SCAN+rVV10 gives K2C4N4IBr (C2/m) a unit cell volume (24 atoms) of 545.8 Å³ and a volume per atom of 22.74 Å³.
SevenNet-l3i5 (machine-learned potential) gives WAgCu (I4mm) a unit cell volume (Z = 2) of 90.75 Å³.
HSE06 predicts that GaSiP (Imm2) has a volume of the conventional unit cell (12 atoms) of 243.6 Å³.
PET-OMat-S (machine-learned potential) gives Cu3Sb2 (Pn-3m) a volume of the unit cell of 211.4 Å³ and a number of formula units Z of 2.